Computed values

Task: estimate the r2SCAN + SOC result for YCo3Ni2 [P6/mmm].
Answer: μ₀M_spin 0.82 T

Task: estimate the DFT (r2SCAN) result for CIn₂OSc₆ [Fm3̄m, no. 225].
Answer: σ_abs/V for a small spherical nanoparticle in water at λ = 400–700 nm 14 μm²/μm³ and σ_abs/V for a small spherical nanoparticle in water at λ = 700–1350 nm 3.3 μm²/μm³

Q: What does hybrid DFT (HSE06) give for KSr2PuO6 [P21/c]?
A: The calculated lowest direct bandgap is 3.46 eV.

Q: What does r2SCAN shifted to the HSE06 gap give for Ag₄N₂O₂S [Pna2₁, no. 33]?
A: The real part of the refractive index for E ∥ a at 589 nm is 2.58, the n_b(589 nm) is 2.40 and the c-axis refractive index at 589 nm is 2.43.

Q: What does r2SCAN+rVV10 give for C₁₄H₁₇NO [P1̄, no. 2]?
A: The formation energy is -0.1 eV per atom.

Q: What does hybrid DFT (HSE06) give for Ag₂BaSe₄Si [I4̄2m, no. 121] (ε_biax = +1% in the (001) plane)?
A: The calculated lowest direct band-gap energy E_dir is 1.948 eV, the ΔE vs. the undeformed cell is 1.177 meV per atom and the average in-plane stress (tensile positive) is 0.721 GPa.

Task: estimate the DFT (r2SCAN) result for ZrTa2Pd9 [I4/mmm].
Answer: reflectance at 450 nm 55 %, reflectance at 550 nm 52 %, reflectance at 633 nm 51 % and reflectance at 650 nm 51 %

Task: estimate the HSE12s result for NaHgSbTe4 [I-4].
Answer: bulk modulus 12 GPa

Q: What does hybrid DFT (HSE06) give for In₂ORb₂Sb₂ [C2/m, no. 12]?
A: The calculated bandgap energy is 1.2 eV.

Task: estimate the DFT (r2SCAN) result for Ni₂RhZn [I4/mmm, no. 139].
Answer: N(E_F) 0.60 per eV per atom

Q: What does r2SCAN+rVV10 give for C₉H₂₀O₄S₂ [P1̄, no. 2]?
A: The ΔE_hull is 111 meV per atom, the cohesion energy is 4.18 eV per atom and the density is 1.48 g/cc.

Q: What does DFT (r2SCAN) give for Cl₂F₇Rb [P1̄, no. 2]?
A: The formation energy is -1.2 eV per atom.